Calculated properties

crystal; symmetry; functional; result
Rb2K2Hg2O; C2/m; r2SCAN; "bare conduction-electron plasma energy Ep 2.03 eV; minimum unscreened plasma energy over polarizations 0.84 eV; energy of the lowest-lying plasmon 2.38 eV; extent of the optically clear region above the plasmon energy 0.00 eV; solar absorptance αs (opaque) 63 %; VLT (10 nm film) 69 %"
LaPdSn2; P21/m; r2SCAN; "bare conduction-electron plasma energy Ep 3.99 eV; minimum unscreened plasma energy over polarizations 3.00 eV; energy of the lowest-lying plasmon 12.36 eV; solar absorptance αs (opaque) 47 %; VLT (10 nm film) 27 %; hyperbolic spectral bandwidth Δ(ħω) 0.00 eV"
MgZr4C3; R-3m; r2SCAN; "bare conduction-electron plasma energy Ep 2.67 eV; minimum unscreened plasma energy over polarizations 2.15 eV; energy of the lowest-lying plasmon 16.10 eV; solar absorptance αs (opaque) 48 %; VLT (10 nm film) 26 %; hyperbolic spectral bandwidth Δ(ħω) 0.00 eV"
TiPt2Al2; Pmmn; r2SCAN; "bare conduction-electron plasma energy Ep 3.67 eV; minimum unscreened plasma energy over polarizations 1.81 eV; energy of the lowest-lying plasmon 16.45 eV; solar absorptance αs (opaque) 46 %; VLT (10 nm film) 25 %; hyperbolic spectral bandwidth Δ(ħω) 0.00 eV"
Zr6IrPd5; Immm; r2SCAN; "bare conduction-electron plasma energy Ep 4.08 eV; minimum unscreened plasma energy over polarizations 3.29 eV; energy of the lowest-lying plasmon 11.69 eV; quasi-static Q_LSPR (−ε1/ε2) at 633 nm 0.76; solar absorptance αs (opaque) 36 %; VLT (10 nm film) 40 %"
MgCuSn; F-43m; r2SCAN; "bare conduction-electron plasma energy Ep 7.10 eV; energy of the lowest-lying plasmon 2.03 eV; extent of the optically clear region above the plasmon energy 0.02 eV; quasi-static Q_LSPR (−ε1/ε2) at 633 nm 1.1; solar absorptance αs (opaque) 32 %; VLT (10 nm film) 69 %"
YRh6Zn5; Immm; r2SCAN; "bare conduction-electron plasma energy Ep 4.70 eV; minimum unscreened plasma energy over polarizations 4.25 eV; energy of the lowest-lying plasmon 12.87 eV; quasi-static Q_LSPR (−ε1/ε2) at 633 nm 0.04; solar absorptance αs (opaque) 41 %; VLT (10 nm film) 28 %"
Zr2SiSb3; P-4m2; r2SCAN; "bare conduction-electron plasma energy Ep 3.41 eV; minimum unscreened plasma energy over polarizations 1.75 eV; energy of the lowest-lying plasmon 17.11 eV; solar absorptance αs (opaque) 48 %; VLT (10 nm film) 14 %; hyperbolic spectral bandwidth Δ(ħω) 0.00 eV"
Ca2Au3Ga4Ge; P-4m2; r2SCAN; "bare conduction-electron plasma energy Ep 5.25 eV; minimum unscreened plasma energy over polarizations 4.02 eV; energy of the lowest-lying plasmon 12.83 eV; quasi-static Q_LSPR (−ε1/ε2) at 633 nm 0.61; solar absorptance αs (opaque) 33 %; VLT (10 nm film) 29 %"
Y4NiRu2; R-3m; r2SCAN; "bare conduction-electron plasma energy Ep 3.36 eV; minimum unscreened plasma energy over polarizations 2.97 eV; energy of the lowest-lying plasmon 11.03 eV; quasi-static Q_LSPR (−ε1/ε2) at 633 nm 0.20; solar absorptance αs (opaque) 42 %; VLT (10 nm film) 30 %"
Y2NiIn8; P4/mmm; r2SCAN; "bare conduction-electron plasma energy Ep 4.95 eV; minimum unscreened plasma energy over polarizations 3.65 eV; energy of the lowest-lying plasmon 12.26 eV; quasi-static Q_LSPR (−ε1/ε2) at 633 nm 0.24; solar absorptance αs (opaque) 32 %; VLT (10 nm film) 15 %"
ScTaGe; P4/nmm; r2SCAN; "bare conduction-electron plasma energy Ep 3.73 eV; minimum unscreened plasma energy over polarizations 2.42 eV; energy of the lowest-lying plasmon 17.82 eV; solar absorptance αs (opaque) 48 %; VLT (10 nm film) 23 %; hyperbolic spectral bandwidth Δ(ħω) 0.00 eV"
NiIr5; Cmmm; r2SCAN; "bare conduction-electron plasma energy Ep 6.35 eV; minimum unscreened plasma energy over polarizations 5.54 eV; quasi-static Q_LSPR (−ε1/ε2) at 633 nm 0.66; solar absorptance αs (opaque) 22 %; VLT (10 nm film) 10 %; hyperbolic spectral bandwidth Δ(ħω) 0.00 eV"
HfZrNi2Cu2In2; P-4m2; r2SCAN; "bare conduction-electron plasma energy Ep 3.63 eV; energy of the lowest-lying plasmon 14.12 eV; solar absorptance αs (opaque) 49 %; VLT (10 nm film) 35 %; hyperbolic spectral bandwidth Δ(ħω) 0.00 eV; mean imaginary dielectric constant ε₂ due to interband transitions at wavelengths of 800 to 2500 nm 30"
TiNi9Sb2; P4/mmm; r2SCAN; "bare conduction-electron plasma energy Ep 2.71 eV; minimum unscreened plasma energy over polarizations 1.81 eV; energy of the lowest-lying plasmon 16.35 eV; quasi-static Q_LSPR (−ε1/ε2) at 633 nm 0.26; solar absorptance αs (opaque) 39 %; VLT (10 nm film) 21 %"
Sc2NiAuC; P4/mmm; r2SCAN; "bare conduction-electron plasma energy Ep 4.53 eV; minimum unscreened plasma energy over polarizations 4.12 eV; energy of the lowest-lying plasmon 12.04 eV; solar absorptance αs (opaque) 46 %; VLT (10 nm film) 31 %; hyperbolic spectral bandwidth Δ(ħω) 0.00 eV"
MgIn4Ga; Pmmm; r2SCAN; "bare conduction-electron plasma energy Ep 8.02 eV; minimum unscreened plasma energy over polarizations 7.01 eV; energy of the lowest-lying plasmon 11.55 eV; quasi-static Q_LSPR (−ε1/ε2) at 633 nm 1.9; solar absorptance αs (opaque) 13 %; VLT (10 nm film) 13 %"
Rh3Ir; P4/mmm; r2SCAN; "bare conduction-electron plasma energy Ep 9.20 eV; minimum unscreened plasma energy over polarizations 8.98 eV; energy of the lowest-lying plasmon 9.02 eV; quasi-static Q_LSPR (−ε1/ε2) at 633 nm 1.0; solar absorptance αs (opaque) 17 %; VLT (10 nm film) 9 %"
La5Pt3; P63/mcm; r2SCAN; "bare conduction-electron plasma energy Ep 2.44 eV; minimum unscreened plasma energy over polarizations 2.36 eV; energy of the lowest-lying plasmon 11.24 eV; quasi-static Q_LSPR (−ε1/ε2) at 633 nm 0.83; solar absorptance αs (opaque) 35 %; VLT (10 nm film) 35 %"
NiRuZnAl; Pmmm; r2SCAN; "bare conduction-electron plasma energy Ep 4.97 eV; minimum unscreened plasma energy over polarizations 4.00 eV; energy of the lowest-lying plasmon 19.40 eV; quasi-static Q_LSPR (−ε1/ε2) at 633 nm 0.04; solar absorptance αs (opaque) 42 %; VLT (10 nm film) 24 %"
Y4CuAg3; P4/mmm; r2SCAN; "bare conduction-electron plasma energy Ep 4.74 eV; minimum unscreened plasma energy over polarizations 4.49 eV; energy of the lowest-lying plasmon 11.56 eV; quasi-static Q_LSPR (−ε1/ε2) at 633 nm 0.60; solar absorptance αs (opaque) 38 %; VLT (10 nm film) 52 %"
Sr3Mg2In7; R-3m; r2SCAN; "bare conduction-electron plasma energy Ep 4.98 eV; minimum unscreened plasma energy over polarizations 4.03 eV; energy of the lowest-lying plasmon 10.95 eV; quasi-static Q_LSPR (−ε1/ε2) at 633 nm 0.57; solar absorptance αs (opaque) 29 %; VLT (10 nm film) 22 %"
SrAu3Sn2; C2/m; r2SCAN; "bare conduction-electron plasma energy Ep 4.12 eV; minimum unscreened plasma energy over polarizations 3.38 eV; energy of the lowest-lying plasmon 11.63 eV; quasi-static Q_LSPR (−ε1/ε2) at 633 nm 0.33; solar absorptance αs (opaque) 35 %; VLT (10 nm film) 21 %"
ScVB3; Cmcm; r2SCAN; "bare conduction-electron plasma energy Ep 4.08 eV; minimum unscreened plasma energy over polarizations 3.13 eV; energy of the lowest-lying plasmon 21.40 eV; solar absorptance αs (opaque) 48 %; VLT (10 nm film) 26 %; hyperbolic spectral bandwidth Δ(ħω) 0.00 eV"